Computed values

Calculations on electrons in NaPF6 (Fm-3m) with r²SCAN+SOC yield a peak τ-scaled power factor σS²/τ at 300 K of 3.4 ×10¹⁰ W/(m K² s), a peak τ-scaled power factor σS²/τ at 600 K of 9.5 ×10¹⁰ W/(m K² s) and a peak τ-scaled power factor σS²/τ at 900 K of 17 ×10¹⁰ W/(m K² s).
With r²SCAN+U, we obtain for the lanthanum terbium chromium oxide LaTb3Cr4O12 (Pm) an average QTAIM atomic volume of La of 16.7 Å³, an average QTAIM atomic volume of Tb of 13.3 Å³, an average QTAIM atomic volume of Cr of 7.4 Å³ and an average QTAIM atomic volume of O of 11.5 Å³.
With DFT (r2SCAN), we obtain for the calcium palladium ruthenium oxide Ca2PdRuO6 (C2/m) a logarithmic volume derivative of the magnetic moment of 1.12 and a bulk modulus under hydrostatic loading of 165 GPa.
Calculations on the copper magnesium aluminum sulfide Cu2MgAlS4 (I-42m) with DFT (r2SCAN) yield an imaginary dielectric function ε2 (interband only) at 3 eV of 0.17 and an imaginary dielectric function ε2 (interband only) at 5 eV of 5.5.
With r²SCAN with HSE06 band edges, we obtain for a vanadium substitutional on Al in zinc blende AlAs (F-43m) a zero-phonon line for hole capture in charge state -1 of 1.84 eV, a structural relaxation energy after a defect of charge -1 captures a hole of 0.17 eV, a mean energy of the phonons coupled to hole capture by a centre of charge -1 of 33 meV, a lower bound on the Huang–Rhys factor S for hole capture in charge state -1 of 5.2, a classical barrier ΔEb for non-radiative hole capture in the -1 charge state of 4.01 eV and an emission peak energy for radiative hole capture in charge state -1 of 1.67 eV.
Calculations on a Ba2GeSe4(001) slab (P21/m) (outermost layer Ba, subsurface Se) with r²SCAN+rVV10 yield a surface energy σ of 0.47 J m⁻².
With r²SCAN+rVV10, we obtain for TaCs2SeBr5 (I4mm) an EFG tensor eigenvalue Vzz for Cs of -2.05 ×10²¹ V/m², an asymmetry parameter η of the Cs EFG tensor of 0.47, an absolute value of eQV_zz/h at the cesium nucleus of 0.170 MHz, a max. NQR freq. (Cs) of 0.036 MHz, an EFG tensor eigenvalue Vzz for Ta of -20.2 ×10²¹ V/m² and an asymmetry parameter η of the Ta EFG tensor of 0.00.
Calculations on Cs2KAlBi2 (Ibam) with r²SCAN+rVV10 shifted to the HSE06 gap yield a calculated absorption onset energy minus bandgap of 0.32 eV, a direct-transition absorption onset at α = 10 × 10⁴ cm⁻¹ of 1.89 eV, an α_dir(589 nm) of 18 per μm and a η_max of an ideal 0.5 μm thick solar cell (direct transitions only) of 23.1 %.